DFT results

formula  space group  system  functional  change of the cell's net moment with one Cu atom added [μB]
molybdenum(VI) oxide  I23, cubic  interstitial copper atom (Cuᵢ)  DFT-r2SCAN  0.00